Simulation summary

r2SCAN gives Hf5NbRh4 in P4/mmm a NN Hf–Rh separation of 2.77 Å and a NN Hf–Nb separation of 2.92 Å. r2SCAN predicts that IrSr in No. 63 has an abs. cross section per particle volume (small sphere in water, 400–700 nm) of 13 μm²/μm³ and an abs. cross section per particle volume (small sphere in water, 700–1350 nm) of 9.1 μm²/μm³. r²SCAN with HSE06 band edges gives the Ti_{Al} defect in Al₂O₅Sr₂ in No. 46 (position 4a, x/a = 0, y/b = 0, z/c = 0.5) (remark: further charges may be stable) a ZPL (h⁺ capture at q = 0) of 3.41 eV, a reorganization energy for hole capture by the q = 0 defect of 1.15 eV, a mean phonon energy ħω for hole capture at q = 0 of 75 meV, a Huang–Rhys factor (lower bound) for hole capture in the 0 charge state of 15.3, a classical barrier height E_b for nonradiative h⁺ capture at q = 0 of 1.12 eV and an emission maximum assuming radiative hole capture by a center of charge 0 of 2.27 eV. r²SCAN+rVV10 and r²SCAN gives Al2Se2S in Imm2 an α_e of 0.756, an electron-polaron binding energy E_b of 33 meV, an electron polaron effective mass of 0.44 m0, a Fröhlich α (holes) of 1.45, a h⁺ polaron binding energy of 66 meV and a polaron mass for holes of 1.8 m0. LDA predicts that BiRuSc₂(110) surface in No. 123 (9.2 Å thick layer) has an E_vac − E_F of 4.24 eV. r²SCAN+rVV10 gives C₂₁H₂₁NO in No. 1 a conduction-band density-of-states effective mass of 9.0 m0, an effective conduction band density of states (300 K) of 6.8e+20 per cm³, an energy separation between the two lowest conduction bands of 0.06 eV, a hole effective mass m_h* of 9.7 m0, an effective hole mass for density of states calculations of 9.4 m0 and an effective DOS N_v (T = 300 K) of 7.3e+20 per cm³. HSE06 predicts that Pd5P8S2 in P21/c (carriers: electrons) has a HSE06 minimum direct CB1–CB2 splitting near the CBM of 0.00 eV and a min[E_CB2(k) − E_CB1(k)] for k near the CBM (HSE06, up to 5 eV) of 0.00 eV. GW (G0W0 from r²SCAN) gives C₈H₉NOS in No. 2 (at 1.5 GPa) a calculated minimum direct band gap of 5.751 eV. r2SCAN gives Hf in No. 194 an a-axis plasma energy of 4.4 eV and a c-axis plasma frequency of 4.4 eV. r2SCAN gives Cd₄SSe₄Zn in No. 44 a formation energy of -0.78 eV atom⁻¹. Experimentally, AsYb (Fm-3m) has a = 5.698 Å (NaCl type). vdW-DF3-opt2 predicts that rock salt AsYb has a unit cell dimension a of 5.749 Å. r²SCAN+rVV10 predicts that C₁₀H₁₃ClO₂ in No. 4 has an electron effective mass m* of 6.50 m0. r2SCAN gives CaInY in No. 194 a volume per atom of 29.2 Å³/atom. r2SCAN gives Li₅NaS₆Zn₃ in No. 157 a calculated direct gap E_g^dir of 2.79 eV. r2SCAN predicts that CaF₃In in No. 160 has a longitudinal e_max of 0.97 C/m2, a highest longitudinal piezoelectric charge constant d of 56.7 pC/N, a highest shear-mode piezoelectric charge coefficient of 61.8 pC/N, an abs(d_h) of 27.7 pC/N, a maximum g_33 over all directions of 368 mV m/N and a largest squared electromechanical coupling coefficient for thickness vibration of 24.0 %. r²SCAN with HSE06 band edges gives CdSe(10-10) contacted by Pd₂Si (remark: this method failed a lab check: a barrier's change between two contacts on one III–V crystal; this method failed a lab check: a barrier's change between two nitrides or other such compounds on Si or Ge) a Φ_Bn of 0.25 eV and a Φ_Bp of 1.17 eV.